Simulation summary

compound, space group, theory, result
tetragonal Ta3Os2Ir5Cu10 intermetallic, P4/mmm, DFT-PBE, unit cell volume 273.8 Å³; number of formula units Z 1; volume per atom 13.69 Å³
tetragonal Cd2SnSiBi4, I-42m, DFT-HSE06, unit cell volume (16 atoms) 572.5 Å³
RhGa3, Pm-3m, DFT-PBEsol, unit cell volume 58.50 Å³; number of atoms in the cell 4; volume per atom 14.62 Å³
Si3Ge7, I-4m2, GFN1-xTB (tight binding), unit cell volume 470.7 Å³; number of formula units Z 2; volume per atom 23.53 Å³
tetragonal NbCo3Al2 intermetallic, P4/mmm, DFT-r2SCAN, unit cell volume (6 atoms) 72.76 Å³
WAlS4, C2/m, optB88-vdW, unit cell volume 449.1 Å³; number of atoms in the cell 24
LiNbO3-type ZnSnO3, -, DFT-PBEsol, unit cell volume (hexagonal axes) 337.0 Å³; number of atoms in the cell 30; volume per atom 11.23 Å³
trigonal Bi4As2S3, P-3m1, DFT (LDA), unit cell volume 226.2 Å³; number of atoms in the cell 9; volume per atom 25.13 Å³
monoclinic Cs2Hg2I4Br2·H2O, Pc, r²SCAN+rVV10, unit cell volume 863.2 Å³; number of formula units Z 2
orthorhombic CsSnClI2, Pmmm, DFT-PBE, unit cell volume 219.5 Å³; number of atoms in the cell 5
AgTaO3, Pm-3m, DFT-PBEsol, unit cell volume 61.70 Å³; number of atoms in the cell 5; volume per atom 12.34 Å³
cubic palladium silicide PdSi, P213, DFT-PBEsol, unit cell volume (8 atoms) 112.1 Å³; volume per atom 14.01 Å³
cubic MgIrZn2 intermetallic, Fm-3m, DFT-r2SCAN, unit cell volume (16 atoms) 230.6 Å³; volume per atom 14.41 Å³
monoclinic sodium chromium vanadium oxide NaCrV2O7, C2, r²SCAN+U, unit cell volume 273.0 Å³; number of formula units Z 2; volume per atom 12.41 Å³
monoclinic HfNbSi2O7, C2, AM05, unit cell volume 258.4 Å³; number of formula units Z 2; volume per atom 11.75 Å³
tetragonal HfZr4Cu intermetallic, P4/mmm, DFT-PBEsol, unit cell volume 121.7 Å³; number of atoms in the cell 6; volume per atom 20.28 Å³